Computed values

At the r2SCAN+rVV10 level, amorphous germanium-tellurium-selenium (45 at.% Ge, 50 at.% Te and 5 at.% Se) (remark: a learned potential made the glass) shows a vibrational entropy at 300 K of 5.48 k_B per atom and a zero-point energy of 20.8 meV/atom.
According to DFT (r2SCAN), hexagonal Al2Fe3Si in #194 has an energy above hull of 0.0 meV/atom, a cohesive energy of 4.58 eV/atom, a states at Fermi level of 0.37 per eV per atom, an unenhanced Sommerfeld coefficient of 5.16 mJ/(mol K²) and a density of 5.53 g/cm³.
At the DFT (r2SCAN) level, YRhInAl4 in P4/mmm shows an energy above hull of 51 meV/atom, a cohesive energy of 4.41 eV/atom, a states at Fermi level of 0.25 per eV per atom, an unenhanced Sommerfeld coefficient of 4.13 mJ/(mol K²) and a density of 5.22 g/cm³.
At the DFT (r2SCAN) level, tetragonal V4TiZr in #119 shows an energy above hull of 97 meV/atom, a cohesive energy of 4.76 eV/atom, a states at Fermi level of 1.65 per eV per atom, an unenhanced Sommerfeld coefficient of 23.34 mJ/(mol K²) and a density of 5.94 g/cm³.